Ta8Cd (I4/mmm) / MS0 / conventional cell volume: 320.2 Å³ / number of formula units Z: 2
rhombohedral Ir3CrNa4S8 (#166) / r2SCAN / conventional cell volume (hexagonal axes, Z = 3): 855.4 Å³ / volume per atom: 17.82 Å³
AlGa3S4I4 (Cm) / LDA / conventional cell volume (24 atoms): 658.4 Å³
B2AsSb (P-4m2) / PET-OMat-S (machine-learned potential) / conventional cell volume: 64.61 Å³ / number of formula units Z: 1
triclinic Sn3Ga2Cd2 (#2) / r2SCAN / conventional cell volume: 170.2 Å³ / number of atoms in the cell: 7
cubic Co2ReGe (#225) / SevenNet-l3i5 (machine-learned potential) / conventional cell volume: 201.1 Å³ / number of formula units Z: 4
trigonal PtCaF6 (#163) / r²SCAN+rVV10 / conventional cell volume: 226.6 Å³ / number of formula units Z: 2 / volume per atom: 14.16 Å³
monoclinic V3PbO7 (#11) / PBE+U / conventional cell volume: 273.7 Å³ / number of atoms in the cell: 22
tetragonal Al4InTl3Na4K4F24 (#111) / r²SCAN+rVV10 / conventional cell volume (40 atoms): 538.8 Å³ / volume per atom: 13.47 Å³
tetragonal AuPdDySi2 (#119) / r2SCAN / conventional cell volume (Z = 2): 175.0 Å³ / volume per atom: 17.50 Å³
orthorhombic AlInPAs (#25) / MACE-MPA-0 (machine-learned potential) / conventional cell volume (4 atoms): 99.03 Å³
NiBiSe (Pmn21) / LDA / conventional cell volume (Z = 2): 118.1 Å³ / volume per atom: 19.69 Å³
rhombohedral InLiO2 (#166) / LAK / conventional cell volume (hexagonal axes): 134.1 Å³ / number of atoms in the cell: 12
TlSr2MoReTcO12 (C2/c) / r2SCAN / conventional cell volume: 1126 Å³ / number of formula units Z: 4 / volume per atom: 15.64 Å³
tetragonal SnZnP2 (#115) / MS2 / conventional cell volume (4 atoms): 89.98 Å³
hexagonal CrKH3 (#194) / r2SCAN / conventional cell volume (10 atoms): 149.4 Å³ / volume per atom: 14.94 Å³
monoclinic CdSbO2F (#11) / r2SCAN / conventional cell volume: 156.5 Å³ / number of formula units Z: 2
hexagonal AuLuO2 (#194) / LDA / conventional cell volume: 119.9 Å³ / number of formula units Z: 2 / volume per atom: 14.99 Å³
trigonal MnTiSc3P5 (#156) / r²SCAN+rVV10 / conventional cell volume: 1385 Å³ / number of atoms in the cell: 80 / volume per atom: 17.31 Å³
Co3NiSi8 (C2/m) / PBE / conventional cell volume (Z = 2): 311.6 Å³
orthorhombic Pd3CaGe (#74) / r2SCAN / conventional cell volume: 370.1 Å³ / number of formula units Z: 4
orthorhombic BiAuF4 (#65) / rev-vdW-DF2 / conventional cell volume: 230.2 Å³ / number of formula units Z: 2
rhombohedral Fe17SmDy (#160) / PBE / conventional cell volume (hexagonal axes): 772.4 Å³ / number of formula units Z: 3 / volume per atom: 13.55 Å³
CsCl-type MgLa / rSCAN / conventional cell volume (2 atoms): 63.13 Å³